Simulation summary

compound  symmetry  theory  conventional cell volume (Z = 4) [Å³]
SrBa2O3  Cmcm  MACE-MPA-0 (machine-learned potential)  488.2